Simulation summary

Formula & Space group & Method & Plasma frequency [eV] & Rms Fermi velocity [×10⁵ m/s] & Resistivity times mean free path [×10⁻¹⁶ Ω m²] & Lowest plasma frequency [eV] & Highest plasma frequency [eV] & Resistivity times mean free path along best axis [×10⁻¹⁶ Ω m²] \\
\hline
Ba2MgPd3Sb4 & P-4m2 & r²SCAN+rVV10 & 3.36 & 5.70 & 25.7 & 2.15 & 3.83 & 20.2 \\
PdAg$_4$Au$_4$ & I4/mmm, No. 139 & r²SCAN & 6.41 & 10.7 & 13.6 & 5.51 & 6.82 & 12.2 \\